Computed values

We ran r2SCAN meta-GGA on Heusler LuPd2In and found that its ħω_p (intraband, unscreened) is 6.31 eV, its lowest bulk plasmon energy is 12.22 eV, its plasmonic FOM (−Re ε/Im ε) at 633 nm is 1.6, its solar absorptance αs (opaque) is 32 %, its luminous transmittance T_lum for a 10 nm thin film is 56 % and its average imaginary part of the interband relative permittivity (800–2500 nm) is 25.
We ran HSE06 hybrid DFT on Na2Pb3Te4 (C2/m) and found that its computed energy band gap is 1.7 eV.